Computed values

Ga$_2$Ti$_2$O$_7$ (P2$_1$/c, no. 14)
functional: HSE06
cell volume V: 279.4 Å³
number of atoms in the cell: 22